First-principles data

Task: estimate the r2SCAN+rVV10 result for the (151) surface plane of orthorhombic NiIn4Sn4 in Cmmm, orthorhombic (no spin).
Answer: work function 4.19 eV

Task: estimate the r2SCAN result for monoclinic InF2 in C2/m, monoclinic.
Answer: energy separation between the two highest valence bands 2.69 eV

Task: estimate the r2SCAN result for C15 dysprosium dialuminide.
Answer: ħω_p 3.7 eV, root-mean-square Fermi velocity 0.38 ×10⁶ m/s, density of states at the Fermi level for both spins 0.72 per eV per atom, electron–phonon coupling constant λ 0.49, transport electron-phonon coupling constant 0.49 and phonon energy at which the cumulative transport electron-phonon coupling reaches half its total 22 meV

Task: estimate the MACE-MPA-0+D3(BJ) (machine-learned potential) result for rhombohedral SrTe2O6 in R3, rhombohedral.
Answer: elastic stiffness constant C44 28.19 GPa, ω_max(Γ) of the simulation cell 674.5 cm-1 and ν (Hill average) 0.379

Task: estimate the r2SCAN result for hexagonal VS (vanadium monosulfide) in P63/mmc, hexagonal.
Answer: a-axis thermal pressure coefficient at 300 K 2.7 MPa/K, b-axis thermal pressure coefficient at 300 K 2.7 MPa/K and compressive thermal stress along c per unit temperature rise in a fixed cell at 300 K 3.3 MPa/K

Q: What does r2SCAN give for monoclinic La2YScS6 in P21/c, monoclinic?
A: The 1D u_rms(La) at 0 K is 0.040 angstrom, the 1D u_rms(Y) at 0 K is 0.039 angstrom, the 1D u_rms(Sc) at 0 K is 0.046 angstrom and the 1D u_rms(S) at 0 K is 0.054 angstrom.

Task: estimate the r2SCAN+U result for the (10-17) surface plane of rhombohedral Ba2La2NiTe2O12 in R-3, rhombohedral (half a layer of O termination above O).
Answer: local magnetic moment of the topmost Ni atoms 1.64 μB

Q: What does r2SCAN give for orthorhombic V6Mn5Ru in Immm, orthorhombic?
A: The volume magnetization μ_0M is 0.066 T and the electron spin polarisation at ε_F is 22 %.

Q: What does PBEsol give for cubic PdAg7 in Fm-3m, cubic?
A: The density of states within about 0.2 eV of the Fermi energy is 0.244 states/eV per atom, the Hill-averaged shear modulus G_H is 41.75 GPa, the modulus of elasticity (Hill average) is 113.1 GPa, the elastic stiffness constant C11 is 159.6 GPa, the elastic stiffness constant C12 is 114.0 GPa and the elastic stiffness constant C44 is 62.51 GPa.

Q: What does r2SCAN+rVV10 give for monoclinic Y3RhC4 in C2/m, monoclinic?
A: The calculated density is 5.76 g/cm^3, the formation energy with respect to competing phases is 111 meV/atom, the E_coh is 6.64 eV per atom and the density of states at the Fermi energy is 0.26 per eV per atom.

Task: estimate the r2SCAN with HSE06 band edges result for a Ho-site vacancy (V_Ho) in orthorhombic HoMoB4 in Pbam, orthorhombic (remark: further charges may be stable).
Answer: non-4f unpaired-electron count for net charge -2 1 and non-4f unpaired-electron count for net charge -3 0.00

Task: estimate the r2SCAN result for orthorhombic Zr2Zn2In in Cmmm, orthorhombic.
Answer: average imaginary part of the interband relative permittivity (800–2500 nm) 28

Task: estimate the r2SCAN result for cubic GeF3 in Fm-3m, cubic.
Answer: shear modulus μ 19 GPa and elastic modulus 53 GPa

Q: What does revM11 give for hexagonal ZnSnSSe in P63mc, hexagonal (+1% biaxial strain in the (0001) plane)?
A: The calculated minimum vertical band gap is 5.306 eV.

Task: estimate the HSE06 result for monoclinic Cs3Rb2AtO6 in C2/m, monoclinic.
Answer: calculated smallest direct band-gap energy E_g,dir 2.61 eV, calculated E_g (with SOC) 2.65 eV and calculated smallest same-k valence-to-conduction gap with SOC 2.65 eV

Q: What does HSE06+BSE give for C12H12N2S2 in P-1?
A: The lowest direct exciton binding energy is 1.876 eV and the energy of the lowest optically active exciton is 2.427 eV.

Q: What does r2SCAN+rVV10 give for Tl2Se5 in C2/m?
A: The calculated minimum vertical band gap is 0.662 eV.

Q: What does r2SCAN give for TaNb3BiN3 in Cm?
A: The density of states within about 0.2 eV of the Fermi energy is 0.321 states/eV per atom.

Task: estimate the HSE12s result for a Ti-for-Ta substitution (Ti_Ta) in monoclinic ordered Ta0.4Nb0.6Ru in P2/m, monoclinic (1 in 6).
Answer: density of states within about 0.4 eV of the Fermi energy 0.441 states/eV per atom

Task: estimate the r2SCAN result for tetragonal ordered Hf0.8Ti0.2Rh in P4/mmm, tetragonal.
Answer: ΔE_f -0.85 eV per atom

Q: What does HSE06 give for Cd on Te's site in MgCdTe2 in P3m1 (site 1a at 0 0 0.63)?
A: The trap level E_t − E_v (2+/+) is 1.32 eV, the trap depth E_c − E_t (2+/+) is 0.90 eV, the trap level E_t − E_v (+/0) is 1.36 eV, the trap depth E_c − E_t (+/0) is 0.86 eV, the trap level E_t − E_v (0/-) is 2.19 eV and the trap depth E_c − E_t (0/-) is 0.03 eV.

Task: estimate the r2SCAN result for the (103) surface plane of tetragonal Co2OsGe4 in I41/a, tetragonal (no spin).
Answer: E_surf 1.51 J/m^2

Task: estimate the r2SCAN result for Ti4NbRh3 in P4/mmm.
Answer: Ti-3d N(E_F) per eV per Ti atom 1.05, Nb-4d N(E_F) per eV per Nb atom 0.96 and Rh-4d N(E_F) per eV per Rh atom 0.56

Q: What does LDA give for orthorhombic GeTe (germanium monotelluride) in Cmcm, orthorhombic (remark: doubtful: it relaxed to a cell whose proportions differ from the given one's by over 8%)?
A: The wavenumber of the lowest-lying optical phonon at the Brillouin zone centre (negative if imaginary) is 13.75 cm-1.

Q: What does r2SCAN give for the (11-20) surface plane of rhombohedral TaNb6Al in R-3m, rhombohedral?
A: The E_surf is 2.27 J/m^2.

Task: estimate the r2SCAN+rVV10 result for a cubic Laves phase ScNi2(100)/tetragonal BaS3(001) junction.
Answer: d_min (film–substrate) 2.32 angstrom and interfacial dipole energy -1.01 eV

Q: What does r2SCAN give for a neutral Zn-on-Sn antisite in ScZnSn in Pnma (24-atom cell, from the pure elements)?
A: The formation enthalpy is 0.14 eV.

Task: estimate the r2SCAN with HSE06 band edges result for a C-for-P substitution (C_P) in orthorhombic Ca3AlP3 in Pnma, orthorhombic (site 4c at 0.04 0.25 0.35) (remark: further charges may be stable).
Answer: unpaired-electron count n_unp at a net charge of 0 1 and unpaired-electron count n_unp at a net charge of -1 0.00

Q: What does r2SCAN give for hexagonal Sc3Ni2In3 in P-62m, hexagonal?
A: The calculated density is 6.54 g/cm^3, the formation energy with respect to competing phases is 17 meV/atom, the E_coh is 4.10 eV per atom and the density of states at the Fermi energy is 0.55 per eV per atom.

Q: What does HSE06 with spin–orbit coupling give for conduction-band electrons in orthorhombic BaMoON2 in C2221, orthorhombic?
A: The peak relaxation-time-normalized power factor at 300 K is 5.2 ×10¹⁰ W/(m K² s), the peak relaxation-time-normalized power factor at 600 K is 13 ×10¹⁰ W/(m K² s) and the peak relaxation-time-normalized power factor at 900 K is 22 ×10¹⁰ W/(m K² s).

Task: estimate the r2SCAN result for tetragonal ordered Ni3Sn0.5Ge0.5 in P4/mmm, tetragonal.
Answer: unscreened Drude plasma energy 1.96 eV, first (lowest) plasmon energy 17.41 eV, negative of the ratio of the real to the imaginary part of the permittivity at 633 nm 0.70, total solar absorptance of an opaque surface 33 %, luminous transmittance of a 10 nm thick film 24 % and width of the photon-energy range with hyperbolic dispersion 0.00 eV

Q: What does r2SCAN+U+rVV10 give for triclinic Cs2MoI4Cl2 in P-1, triclinic?
A: The NN Mo–Cl separation is 2.46 angstrom, the NN Mo–I separation is 2.84 angstrom and the NN Cs–Cl separation is 3.40 angstrom.